Crystal & Space group & Case & Theory & Remark & Result & experiment \\
\hline
Ti$_{2}$NiAl & No. 139 & - & r2SCAN & - & logarithmic volume derivative of the magnetic moment 1.67; K 135 GPa & - \\
Eu$_{2}$PtSi$_{3}$ & No. 191 & - & r2SCAN & - & unscreened Drude plasma energy 2.41 eV; energy of the lowest-lying plasmon 14.43 eV; fraction of incident sunlight absorbed by an opaque specimen 54 %; light transmittance τ$_{v}$ of a 10 nm layer 34 %; spectral width of the indefinite-permittivity range 0.00 eV; absorptive part ε$_{2}$ of the interband dielectric function averaged from 800 to 2500 nm 24 & - \\
V$_{6}$AlGa & No. 38 & - & r2SCAN & - & cell volume per atom 13.6 Å3/atom & - \\
La$_{2}$PdZnAs$_{2}$O$_{2}$ & No. 115 & - & r2SCAN & metallic, and in good metals electrons carry most of the heat & bulk modulus divided by modulus of rigidity 2.45; speed of longitudinal sound waves 4.25 km s⁻¹; speed of sound (transverse waves) 2.18 km s⁻¹; average sound velocity 2.45 km s⁻¹; Debye temperature θ$_{D}$ 274 K; minimum lattice thermal conductivity 0.68 W/(m·K) & - \\
Sr$_{3}$MgRe$_{2}$N$_{6}$ & No. 164 & - & r²SCAN + spin-orbit coupling & - & valence-band spin splitting Δ$_{v}$ 0.00 meV; VB spin-splitting coefficient α 0.00 eV Å; spin splitting Δ$_{CB}$ 0.00 meV; spin-splitting coefficient α for conduction electrons 0.00 eV Å & - \\
Sc$_{4}$N$_{2}$Te$_{3}$ & No. 62 & uniaxial strain ∥ [100]: -3% & r2SCAN & - & cell volume per atom 22.4 Å3/atom & - \\
V$_{4}$MoRh$_{5}$ & No. 123 & - & r2SCAN & - & density of states at the Fermi energy 0.82 per eV per atom & - \\
CsLiP$_{2}$O$_{6}$ & No. 43 & - & r2SCAN & - & m*$_{h}$,a 26 m₀; effective hole mass parallel to b 35 m₀ & - \\
MgOs$_{2}$O$_{6}$ & No. 136 & element: Os & PBEsol+U+V (U and V by linear response) & - & maximum local magnetic moment (PBEsol+U+V) 1.21 μB & - \\
In$_{5}$GaSb$_{6}$ & No. 1 & Sn$_{In}$ defect (site 2 of 3), 1/15 substitution & r2SCAN & - & calculated gap between the highest occupied and lowest unoccupied levels 0.000 eV & - \\
wurtzite ZnS & - & - & HSE06 & - & calculated lowest direct bandgap 3.35 eV; mass per unit volume 4.05 g/cm^3; formation energy ΔE$_{cp}$ relative to the most competing phases -602 meV/atom & band gap 3.91 eV (2H, 2 K, gap at Gamma), density 4.09 g/cm³ (wurtzite 2H, X-ray density) \\
TlHSO4 & P21/c & - & r²SCAN+rVV10 & - & number of electrons in occupied 3p states per S atom 1.3; mean energy of the filled sulfur 3p states measured from the valence band edge -6.29 eV; number of electrons in occupied 2p states per O atom 4.8; mean energy of the filled oxygen 2p states measured from the valence band edge -3.10 eV & - \\